First-principles data

Formula	Symmetry	Functional	Remark	Result
trigonal BaCaZn2Al2	P-3m1	AM05	-	volume of the unit cell 147.1 Å³; number of formula units Z 1
orthorhombic PdSiSe3	Pnnm	r2SCAN+rVV10	-	unit cell volume 473.2 Å³; number of formula units Z 4
hexagonal MoSSe	P-6m2	GFN1-xTB (tight binding)	doubtful: it relaxed to a cell whose proportions differ from the given one's by over 8%	conventional cell volume 113.9 Å³; number of formula units Z 2
Nb3B2	P4/mbm	r2SCAN	-	conventional cell volume 127.0 Å³; number of atoms in the cell 10; volume per atom 12.70 Å³
orthorhombic KLaHf2O6	Pmm2	PBE	-	unit-cell volume (Z = 1) 141.1 Å³
monoclinic BaSrBi4O12	C2/m	SevenNet-l3i5 (machine-learned potential)	-	conventional cell volume 629.5 Å³; number of formula units Z 2
monoclinic Ba4Tl3InBi4	Cm	r2SCAN	-	cell volume V (Z = 2) 971.4 Å³; volume per atom 40.47 Å³
hexagonal Th6PtAu2	P-62m	r2SCAN	-	cell volume V 247.2 Å³; number of atoms in the cell 9; volume per atom 27.47 Å³
tetragonal LiCoAsO4	I-42d	HSE06	-	cell volume V (Z = 16) 1114 Å³
cubic TiBr4	-	vdW-DF2	-	cell volume V 1503 Å³; number of formula units Z 8
RuOsBe2Ge2	P4mm	r2SCAN	-	unit cell volume 72.24 Å³; number of atoms in the cell 6; volume per atom 12.04 Å³
rhombohedral CdSnAs2	R3m	PET-OMAD-S (machine-learned potential)	-	unit cell volume (hexagonal axes) 338.6 Å³; number of atoms in the cell 12; volume per atom 28.22 Å³